Calculated properties

r2SCAN meta-GGA gives ordered Sr0.5Ca0.5MgIn2 [R-3m] an unscreened Drude plasma frequency ħω_p of 3.85 eV, a lowest of the three principal unscreened plasma energies of 3.77 eV, a lowest plasmon energy ħω_pl of 10.87 eV, a LSPR quality factor −ε′/ε″ (λ = 633 nm) of 0.20, a solar absorptance αs (opaque) of 35 % and a visible light transmittance of a 10 nm film of 18 %.
r2SCAN meta-GGA predicts that Ba3Au4In4 [Immm] has an unscreened Drude plasma frequency ħω_p of 3.92 eV, a lowest of the three principal unscreened plasma energies of 3.28 eV, a lowest plasmon energy ħω_pl of 9.02 eV, a LSPR quality factor −ε′/ε″ (λ = 633 nm) of 0.85, a solar absorptance αs (opaque) of 37 % and a visible light transmittance of a 10 nm film of 43 %.
r2SCAN meta-GGA predicts that Y4CuAg [P4/mmm] has an unscreened Drude plasma frequency ħω_p of 2.69 eV, a lowest of the three principal unscreened plasma energies of 1.54 eV, a lowest plasmon energy ħω_pl of 11.86 eV, a LSPR quality factor −ε′/ε″ (λ = 633 nm) of 0.31, a solar absorptance αs (opaque) of 43 % and a visible light transmittance of a 10 nm film of 36 %.
r2SCAN+rVV10 predicts that Ca2IrSb2 [C2/m] has an unscreened Drude plasma frequency ħω_p of 2.96 eV, a lowest of the three principal unscreened plasma energies of 1.94 eV, a lowest plasmon energy ħω_pl of 14.20 eV, a solar absorptance αs (opaque) of 55 %, a visible light transmittance of a 10 nm film of 36 % and a width of the hyperbolic region of 0.00 eV.
r2SCAN meta-GGA gives YSc2O4 [Cmcm] an unscreened Drude plasma frequency ħω_p of 2.85 eV, a lowest of the three principal unscreened plasma energies of 1.42 eV, a lowest plasmon energy ħω_pl of 2.25 eV, an interband threshold energy Eib of 0.49 eV, a width of the transparent region above the plasmon frequency of 3.54 eV and a LSPR quality factor −ε′/ε″ (λ = 633 nm) of 0.28.
r2SCAN meta-GGA gives Mn3Al [I4/mmm] an unscreened Drude plasma frequency ħω_p of 3.34 eV, a lowest of the three principal unscreened plasma energies of 3.08 eV, a solar absorptance αs (opaque) of 45 %, a visible light transmittance of a 10 nm film of 24 % and an average imaginary part of the interband relative permittivity (800–2500 nm) of 34.
r2SCAN meta-GGA predicts that Ta2Pd4Pt [C2/m] has an unscreened Drude plasma frequency ħω_p of 3.53 eV, a lowest of the three principal unscreened plasma energies of 2.70 eV, a lowest plasmon energy ħω_pl of 22.74 eV, a solar absorptance αs (opaque) of 47 %, a visible light transmittance of a 10 nm film of 18 % and a width of the hyperbolic region of 0.00 eV.
r2SCAN meta-GGA gives Ti3InC [Cmcm] an unscreened Drude plasma frequency ħω_p of 3.33 eV, a lowest of the three principal unscreened plasma energies of 1.89 eV, a lowest plasmon energy ħω_pl of 15.86 eV, a solar absorptance αs (opaque) of 49 %, a visible light transmittance of a 10 nm film of 25 % and a width of the hyperbolic region of 0.00 eV.
r2SCAN meta-GGA predicts that ScZr12Zn3 [P4/mmm] has an unscreened Drude plasma frequency ħω_p of 2.58 eV, a lowest of the three principal unscreened plasma energies of 2.33 eV, a lowest plasmon energy ħω_pl of 16.11 eV, a LSPR quality factor −ε′/ε″ (λ = 633 nm) of 0.33, a solar absorptance αs (opaque) of 36 % and a visible light transmittance of a 10 nm film of 22 %.
r2SCAN meta-GGA predicts that La3RhIr [C2/m] has an unscreened Drude plasma frequency ħω_p of 2.51 eV, a lowest of the three principal unscreened plasma energies of 2.16 eV, a lowest plasmon energy ħω_pl of 11.20 eV, a solar absorptance αs (opaque) of 49 %, a visible light transmittance of a 10 nm film of 30 % and a width of the hyperbolic region of 0.00 eV.
r2SCAN meta-GGA gives Y2IrPdSi4 [Amm2] an unscreened Drude plasma frequency ħω_p of 4.82 eV, a lowest of the three principal unscreened plasma energies of 2.71 eV, a lowest plasmon energy ħω_pl of 17.53 eV, a solar absorptance αs (opaque) of 43 %, a visible light transmittance of a 10 nm film of 30 % and a width of the hyperbolic region of 0.00 eV.
r2SCAN meta-GGA gives LaZr4S8 [R-3m] an unscreened Drude plasma frequency ħω_p of 3.09 eV, a lowest of the three principal unscreened plasma energies of 1.13 eV, a lowest plasmon energy ħω_pl of 1.53 eV, a width of the transparent region above the plasmon frequency of 0.75 eV, a solar absorptance αs (opaque) of 63 % and a visible light transmittance of a 10 nm film of 70 %.